{"formula": "Pd-Pt-Sn compound PdPt14Sn", "sg": "Amm2, no. 38", "xc": "r²SCAN", "electronic density of states at the Fermi level N(E_F) [per eV per atom]": 1.51}
{"formula": "La5Ru2Ir", "sg": "I4/mcm", "xc": "r²SCAN", "electronic density of states at the Fermi level N(E_F) [per eV per atom]": 0.83}
{"formula": "LaYPd5Ga2", "sg": "P4/mmm", "xc": "r²SCAN", "electronic density of states at the Fermi level N(E_F) [per eV per atom]": 0.53}
{"formula": "thallium protactinium plutonium telluride Tl3PaPu2Te6", "sg": "C2/m, no. 12", "xc": "r²SCAN+rVV10", "electronic density of states at the Fermi level N(E_F) [per eV per atom]": 0.76}
{"formula": "Ta-W-Ir compound TaWIr6", "sg": "P4/mmm, no. 123", "xc": "r²SCAN", "electronic density of states at the Fermi level N(E_F) [per eV per atom]": 0.38}
{"formula": "Ba4RhAg2", "sg": "C2/m", "xc": "r²SCAN", "electronic density of states at the Fermi level N(E_F) [per eV per atom]": 0.57}
{"formula": "ZrMnCoP2", "sg": "I-4m2", "xc": "r²SCAN", "electronic density of states at the Fermi level N(E_F) [per eV per atom]": 0.48}
{"formula": "Sr-Ga-Al compound Sr3Ga8Al3", "sg": "Immm, no. 71", "xc": "r²SCAN", "electronic density of states at the Fermi level N(E_F) [per eV per atom]": 0.34}
{"formula": "Sc-Rh-Al compound ScRh6Al5", "sg": "Cmmm, no. 65", "xc": "r²SCAN", "electronic density of states at the Fermi level N(E_F) [per eV per atom]": 0.23}
{"formula": "PdZn2", "sg": "Cmcm", "xc": "r²SCAN", "electronic density of states at the Fermi level N(E_F) [per eV per atom]": 0.23}
{"formula": "Co8Mn4Ge3Si", "sg": "R-3m, no. 166", "xc": "r²SCAN", "electronic density of states at the Fermi level N(E_F) [per eV per atom]": 0.30}
{"formula": "Pr5CuBi3", "sg": "P63/mcm", "xc": "r²SCAN+rVV10", "electronic density of states at the Fermi level N(E_F) [per eV per atom]": 0.79}